Simulation summary

Within DFT (r2SCAN), Nb₅GaSi₂ (space group I4/mcm) is found to have a conventional cell volume of 524.8 Å³, a number of atoms in the cell of 32 and a volume per atom of 16.40 Å³.

rock-salt NaCl (space group Fm-3m) was studied in DFT (LDA), where its conventional cell volume (8 atoms) equals 164.3 Å³ and its volume per atom equals 20.54 Å³.

LuCu₇O₁₂ (space group Im3̄) was studied in DFT (r2SCAN), where its conventional cell volume equals 374.8 Å³, its number of atoms in the cell equals 40 and its volume per atom equals 9.370 Å³.

Within DFT (r2SCAN), Nb₁₄MoPd (space group P4/mmm) is found to have a conventional cell volume of 281.4 Å³ and a number of atoms in the cell of 16.

CsHgScBr₆ (space group P312) was studied in r²SCAN+rVV10, where its conventional cell volume equals 344.7 Å³, its number of formula units Z equals 1 and its volume per atom equals 38.30 Å³.

Ti₂GeH (space group I4/mcm) was studied in DFT (r2SCAN), where its conventional cell volume (16 atoms) equals 200.0 Å³.

Within DFT (r2SCAN), TaMnP (space group Pnma) is found to have a conventional cell volume (Z = 4) of 158.9 Å³ and a volume per atom of 13.24 Å³.

KIn₃S₄ (space group Cm) was studied in r²SCAN+rVV10, where its conventional cell volume (16 atoms) equals 444.6 Å³.

Within SCAN, Cu₂ZnSiSe₄ (space group P4̄2m) is found to have a conventional cell volume (8 atoms) of 167.5 Å³.

Within r²SCAN+U+rVV10, NiCo₂SnO₆ (space group C2/m) is found to have a conventional cell volume (80 atoms) of 842.4 Å³.

Sr₂Pt₆Si (space group C2/m) was studied in hybrid DFT (HSE06), where its conventional cell volume (18 atoms) equals 333.7 Å³.

Within WC, Ag₅FBr₄ (space group I4/mmm) is found to have a conventional cell volume of 446.5 Å³, a number of formula units Z of 2 and a volume per atom of 22.32 Å³.